Simulation summary

formula & space group & case & theory & remark & result & measured \\
\hline
monoclinic Tl$_{2}$Te$_{3}$ & C2/c, No. 15 & - & HSE06+SOC & - & undoped Seebeck coefficient (600 K) -292 μV/K; undoped Seebeck coefficient (900 K) -250 μV/K & - \\
CaWO4 & I41/a & neutral W vacancy, W-rich & r2SCAN & - & unrelaxed formation energy 19.01 eV; change of net moment 2 μB & - \\
trigonal Al$_{2}$Mg$_{2}$Se$_{5}$ & P$\bar{3}$m1, No. 164 & electrons in the conduction band & HSE06+SOC & - & highest power factor over relaxation time (300 K) 18 ×10¹⁰ W/(m K² s); highest power factor over relaxation time (600 K) 52 ×10¹⁰ W/(m K² s); highest power factor over relaxation time (900 K) 90 ×10¹⁰ W/(m K² s) & - \\
AgNi2F6 & P-1 & - & r²SCAN+U & - & electron density of states mass 2.3 m_e; effective density of conduction states at 300 K 8.6e+19 per cm³; distance to the next conduction band of its spin 0.17 eV; distance to the conduction bottom of the other spin 0.25 eV; hole mass 5.7 m_e; hole density of states mass 3.4 m_e & - \\
TaRu/SiGe(110) stack & - & - & r²SCAN with HSE06 band edges & this method failed its lab check & electron barrier 0.74 eV; hole barrier 0.29 eV & - \\
monoclinic Sb$_{2}$Ga$_{2}$Se$_{3}$Te$_{3}$ & P2/m, No. 10 & - & HSE06+D3(BJ) & doubtful: it includes the strain energy of another functional's geometry & formation energy -0.23 eV per atom & - \\
monoclinic PdTa$_{2}$Se$_{2}$S$_{4}$ & C2/m, No. 12 & - & r²SCAN+SOC & The undoped crystal's own electrons and holes change the coefficient by 10 μV/K or more up to 10²⁰ per cm³ at 300 K, up to 10²⁰ at 600 K and up to 10²¹ at 900 K, and the second set's often at heavier doping and lower temperature too. Those values, of which some even have their sign reversed, hang on the overlap, and on giving electrons and holes the same relaxation time. r2SCAN can close a real gap. HSE06 gives these bands no gap & undoped conductivity over relaxation time (third, 300 K) 2.2 ×10¹⁸ per Ω m s; undoped conductivity over relaxation time (third, 600 K) 2.2 ×10¹⁸ per Ω m s; undoped conductivity over relaxation time (third, 900 K) 2.3 ×10¹⁸ per Ω m s & - \\
Ba2ThTiS6 & C2/m & - & r²SCAN+rVV10 & - & electrons per atom (filled shells, S 3p) 4.9; band centre from the valence band top (filled shells, S 3p) -1.91 eV & - \\
Cu7Zn3 & C2/m & - & r2SCAN & - & mean Bader charge (Cu) -0.09 e; mean Bader charge (Zn) 0.21 e & - \\
BaYCu2O5 & P4/mmm & - & HSE06 & - & theoretical band gap 1.07 eV & - \\
cubic Zn$_{4}$MoTa & F$\bar{4}$3m, No. 216 & - & r2SCAN & - & bulk modulus 178 GPa & - \\
Co2NiPt & I-4m2 & - & r2SCAN & - & field gradient's asymmetry (Ni) 0.00 & - \\
La4Cu6MnS10 & P-1 & - & r²SCAN0 & - & lattice constant a 6.638 Å; lattice constant b 7.312 Å; lattice constant c 8.806 Å; cell angle α 83.56 degrees; cell angle β 74.50 degrees; cell angle γ 89.98 degrees & - \\
monoclinic AuPtPd$_{2}$Ba$_{8}$ & P2/m, No. 10 & - & r2SCAN & - & states at the Fermi level per eV per atom of its element (Ba 5d) 0.45; states at the Fermi level per eV per atom of its element (Pd 4d) 0.035; states at the Fermi level per eV per atom of its element (Pt 5d) 0.045; states at the Fermi level per eV per atom of its element (Au 5d) 0.015 & - \\
tetragonal Zn$_{3}$Au$_{2}$Pt & P4/mmm, No. 123 & lattice parameters set to NiAu$_{2}$Zn$_{3}$ values & r2SCAN & - & lowest optical phonon at the zone centre (negative if imaginary) 60.91 cm⁻¹ & - \\
tetragonal ThCaH$_{4}$ & P4/mmm, No. 123 & - & r2SCAN & - & field gradient Vzz (Ca) -1.14 ×10²¹ V/m²; field gradient's asymmetry (Ca) 0.00; quadrupole coupling size (Ca) 1.13 MHz; highest NQR line (Ca) 0.242 MHz; field gradient Vzz (Th) 18.3 ×10²¹ V/m²; field gradient's asymmetry (Th) 0.00 & - \\
ZnMnF5 & C2/c & - & r²SCAN+U & elastically unstable & elastic constant (C44) 9.1 GPa; elastic constant (C55) 51.8 GPa; elastic constant (C66) 7.7 GPa; elastic constant (C15) 46.3 GPa; elastic constant (C25) -26.7 GPa; elastic constant (C35) -9.9 GPa & - \\
cubic RuCeRbH$_{6}$ & F$\bar{4}$3m, No. 216 & recoil-free γ-ray resonance absorption by ruthenium-99 & r2SCAN & - & isomer shift against Ru metal (Ru) -0.15 mm/s; quadrupole coupling (Ru) 0.00 mm/s & - \\
spinel MoNa$_{2}$O$_{4}$ & - & - & RPBE & - & theoretical least direct gap 4.33 eV & optical gap 4.57 eV (absorption edge from [F(R)hv]^2 plot, UV-Vis diffuse reflectance) \\
tetragonal AlIn$_{4}$CuSe$_{8}$ & P$\bar{4}$2m, No. 111 & - & r²SCAN+rVV10 & - & mean on site force constant (Cu) 59 N/m; mean on site force constant (In) 138 N/m; mean on site force constant (Al) 166 N/m; mean on site force constant (Se) 122 N/m & - \\
orthorhombic NiYO$_{3}$ perovskite & - & (112) facet & r2SCAN & - & surface energy 1.50 J/m² & - \\
rhombohedral BaHfB$_{2}$O$_{6}$ & R$\bar{3}$, No. 148 & - & r²SCAN shifted to the HSE06 gap & - & refractive index at long wavelengths 1.75; electronic permittivity 3.07; refractive index at 589 nm 1.77; birefringence at long wavelengths 0.075; birefringence at 589 nm 0.079; Abbe number 58 & - \\
Nb3SIBr6 & P3m1 & - & r²SCAN+rVV10 shifted to the HSE06 gap & - & theoretical onset above band gap 0.00 eV; onset of direct absorption at 10 per μm 1.85 eV; direct absorption at 589 nm 9.0 per μm; efficiency of an ideal solar cell 0.5 μm thick by direct absorption 30.5 % & - \\
cubic KAsN$_{2}$ & Fd$\bar{3}$m, No. 227 & - & PET-OMAD-S (machine-learned potential) & - & lowest optical phonon at the zone centre (negative if imaginary) -315.9 cm⁻¹ & - \\
amorphous silicon lanthanum zirconium oxide (Si$_{0.7}$La$_{0.25}$Zr$_{0.05}$O$_{1.875}$) & - & - & r²SCAN+rVV10 & a learned potential made the glass & density 3.62 g/cm³ & - \\
c-In$_{2}$O$_{3}$ & - & (Ti$_\text{In}$ + Mg$_\text{In}$) complex & HSE06 & the host may rearrange around Mg_In–Ti_In(+2) & net spin moment (charge +2) 2 μB & - \\
tetragonal Fe$_{4}$V$_{3}$ & I4/mmm, No. 139 & -1% biaxial strain parallel to (001) & PBEsol & doubtful & volume 11.5 Å³ per atom & - \\
monoclinic InBiSe$_{2}$ & C2/m, No. 12 & holes in the valence band & r²SCAN+SOC & The undoped crystal's own electrons and holes change the coefficient by 10 μV/K or more up to 10²⁰ per cm³ at 300 K, up to 10²⁰ at 600 K and up to 10²⁰ at 900 K, and the second set's often at heavier doping and lower temperature too. Those values hang on the overlap, and on giving electrons and holes the same relaxation time. r2SCAN can close a real gap. HSE06 gives these bands no gap & Seebeck coefficient at 300 K (doping 1e+18 per cm³) 21 μV/K; Seebeck coefficient at 300 K (doping 1e+19 per cm³) 22 μV/K; Seebeck coefficient at 300 K (doping 1e+20 per cm³) 26 μV/K; Seebeck coefficient at 300 K (doping 1e+21 per cm³) 6 μV/K & - \\
Zr3Nb2MoN6 & P3m1 & - & MACE-MPA-0 (machine-learned potential) & - & elastic constant C44 84.00 GPa; Poisson's ratio (Hill average) 0.309; longitudinal speed of sound in a polycrystal 7.441 km/s; transverse speed of sound in a polycrystal 3.909 km/s; elastic Debye temperature 578.0 K & - \\
Cs2HgCd4SnSe8 & C2/c & - & r²SCAN+rVV10 & - & magnetic moment 0.00 μB per atom & - \\
orthorhombic GaAsO$_{4}$ & C222$_{1}$, No. 20 & - & r2SCAN & - & electron Frohlich coupling 1.81; electron polaron binding 119 meV; electron polaron mass 0.65 m_e; hole Frohlich coupling 5.25; hole polaron binding 365 meV; hole polaron mass 19 m_e & - \\
TiInAgS$_{3}$ & - & slab cut parallel to the (010) plane, about 8 Å thick, orientation given in the ordered crystal's axes, with mercury in place of the outermost indium & vdW-DF3-opt1 & - & density of states within about 0.2 eV of the Fermi level 0.350 states/eV per atom & - \\